DFT results

r2SCAN run on Ba2TlIO6 (Fm-3m) finished: magnetic moment = 0.00 μB/atom
r2SCAN+rVV10 run on BeTiBC (P-3m1) finished: magnetic moment = 0.00 μB/atom
r2SCAN run on Ag2Pd2Li (R-3m) finished: magnetic moment = 0.00 μB/atom
LDA run on KAu2 Laves phase (P63/mmc) finished: magnetic moment = 0.00 μB/atom
r2SCAN run on GaCa3N3 (Imm2) finished: magnetic moment = 0.00 μB/atom
HSE06 run on Lu4B2O9 (P1) finished: magnetic moment = 0.00 μB/atom
r2SCAN+rVV10 run on Na2SbBr5 (C2) finished: magnetic moment = 0.00 μB/atom
r2SCAN+rVV10 run on beta-gallium oxide finished: magnetic moment = 0.00 μB/atom